Calculated properties

| Formula | Space group | Method | Magnetic ions' share of the states at the poorer edge of the gap by DMFT, taken as 0 if there is no gap or a wide band sets it [%] | Electronic heat capacity coefficient by DMFT [mJ/(mol K²)] |
|---|---|---|---|---|
| Fe6AlGe | P4/mmm | PBEsol+DMFT at 600 K with a fixed double counting | 0.00 | 251.2 |